CeInOSe2 in P4/nmm | PBEsol | volume of the conventional unit cell (10 atoms): 209.7 Å³
LaY2Co in Pnma | r²SCAN | cell volume: 435.7 Å³ | number of atoms in the cell: 16
FeIr2Rh in I-4m2 | PBEsol | volume of the unit cell: 106.2 Å³ | number of atoms in the cell: 8
orthorhombic PtAgCu₂ in Cmmm, no. 65 | OFR2 | unit cell volume: 108.6 Å³ | number of formula units Z: 2 | volume per atom: 13.58 Å³
triclinic LaAlTe₂ in P1, no. 1 | r²SCAN | unit cell volume (Z = 1): 119.1 Å³ | volume per atom: 29.78 Å³
orthorhombic CsBrF₂ in Pnnm, no. 58 | r²SCAN | cell volume: 222.3 Å³ | number of atoms in the cell: 8 | volume per atom: 27.79 Å³
tetragonal IrNi₁₂Ga₃ in P4/mmm, no. 123 | SevenNet-0 (machine-learned potential) | unit cell volume: 184.4 Å³ | number of atoms in the cell: 16
hexagonal Ag₂PdO₃ in P6₃cm, no. 185 | r²SCAN | cell volume V (24 atoms): 322.3 Å³
hexagonal TlIrS₂ in P6₃/mmc, no. 194 | PET-OMat-S (machine-learned potential) | cell volume V (Z = 2): 168.7 Å³
Hf3GaN in Cmcm | r²SCAN | volume of the unit cell: 326.4 Å³ | number of formula units Z: 4
CuAl2O4H in R-3m | r²SCAN+U | unit cell volume (hexagonal axes): 210.5 Å³ | number of formula units Z: 3
cubic LuLa₃O in Pm-3m, no. 221 | r²SCAN | unit cell volume (Z = 1): 137.6 Å³ | volume per atom: 27.52 Å³